DFT results

orthorhombic CsLiSO4 in Pnma | r2SCAN+D4 | formation enthalpy -2.09 eV atom⁻¹
rhombohedral BaMn(SeO4)2 in R-3 | r2SCAN+U | formation enthalpy -1.62 eV atom⁻¹
trigonal tantalum niobium carbide Ta7NbC4 in P3m1 | DFT-LDA (remark: doubtful: it includes the strain energy of another functional's geometry) | formation enthalpy -0.63 eV atom⁻¹
rhombohedral lithium samarium yttrium selenide Li4Sm3YSe8 in R-3m | r2SCAN meta-GGA | formation enthalpy -1.95 eV atom⁻¹
K2WO3S in C2/m | r2SCAN meta-GGA | formation enthalpy -2.08 eV atom⁻¹
trigonal tin titanium molybdenum selenide SnTiMoSe6 in P3m1 | r2SCAN+rVV10 | formation enthalpy -0.68 eV atom⁻¹
MnPdZnGa in F-43m | r2SCAN meta-GGA | formation enthalpy -0.37 eV atom⁻¹
Ba3CaSbTe2Cl in Immm | AM05 | formation enthalpy -1.61 eV atom⁻¹